1. Rb₂YbF₄ (Cmce, No. 64): DFT (r2SCAN) volume of the unit cell (28 atoms) 579.6 Å³
2. Au₃AlGa₂O₆ (C2/m, No. 12): DFT (PBEsol) volume of the unit cell (24 atoms) 279.7 Å³
3. Na12Ti2SiS12 (P-421c): DFT-LDA volume of the unit cell 1138 Å³, number of formula units Z 2
4. Ba2Sr(AsO4)2 (R-3m): DFT (r2SCAN) volume of the unit cell (hexagonal axes, 39 atoms) 596.7 Å³
5. Zr₆IrPd₅ (Immm, No. 71): DFT (r2SCAN) volume of the unit cell (Z = 2) 445.0 Å³
6. Mg₂CdZn₂Te₅ (R3m, No. 160): HISS volume of the unit cell (hexagonal axes) 951.5 Å³, number of formula units Z 3
7. NbGe₂ (Fddd, No. 70): hybrid DFT (HSE06) volume of the unit cell 387.0 Å³, number of atoms in the cell 24
8. Au6Mn5 (Immm): SevenNet-l3i5 (machine-learned potential) volume of the unit cell 400.9 Å³, number of formula units Z 2